Computed values

CsTlF$_{3}$ [Fm$\bar{3}$m, No. 225]; PET-OMAD-S (machine-learned potential); conventional cell volume (40 atoms) 865.5 Å³
MgY2Sb2 [P4/mbm]; PBEsol; conventional cell volume (Z = 2) 258.8 Å³
YCdTiO$_{4}$F [Pnma, No. 62]; r2SCAN; conventional cell volume 438.7 Å³; number of formula units Z 4; volume per atom 13.71 Å³
TiBe12 [I4/mmm]; r2SCAN+D4; conventional cell volume 221.0 Å³; number of atoms in the cell 26; volume per atom 8.500 Å³
Hf2V3Ga [R-3m]; r2SCAN; conventional cell volume (hexagonal axes) 301.9 Å³; number of atoms in the cell 18; volume per atom 16.77 Å³
KYMnWO$_{6}$ [P2$_{1}$, No. 4]; r2SCAN; conventional cell volume (Z = 2) 249.6 Å³; volume per atom 12.48 Å³
AlZr$_{3}$ [Pmm2, No. 25]; PET-OMat-S (machine-learned potential); conventional cell volume 85.87 Å³; number of formula units Z 1
Nb$_{8}$AlCr$_{3}$Mo$_{4}$ [Pm$\bar{3}$m, No. 221]; PBEsol; conventional cell volume 250.5 Å³; number of formula units Z 1
In$_{6}$Te$_{4}$Se$_{3}$S [P1, No. 1]; PBEsol; conventional cell volume 378.9 Å³; number of formula units Z 1
Hf$_{3}$TaO [Pm$\bar{3}$m, No. 221]; r2SCAN; conventional cell volume 87.30 Å³; number of formula units Z 1
ordered In$_{0.5}$Ga$_{0.5}$N [C2/m, No. 12]; GFN1-xTB (tight binding); conventional cell volume (8 atoms) 100.6 Å³
Ca2ZnAl2Si [P-6m2]; r2SCAN; conventional cell volume (Z = 1) 137.6 Å³
Ir2Si [Fm-3m]; MACE-MPA-0 (machine-learned potential); conventional cell volume (Z = 4) 180.8 Å³
Rh$_{3}$Co$_{3}$Al$_{2}$ [P$\bar{6}$m2, No. 187]; PBEsol; conventional cell volume 100.5 Å³; number of formula units Z 1; volume per atom 12.57 Å³
Pb$_{4}$S$_{3}$O$_{5}$ [P1, No. 1]; PBEsol; conventional cell volume 210.5 Å³; number of formula units Z 1; volume per atom 17.54 Å³
LiScAs$_{2}$O$_{7}$ [C2, No. 5]; HSE06; conventional cell volume 274.8 Å³; number of formula units Z 2; volume per atom 12.49 Å³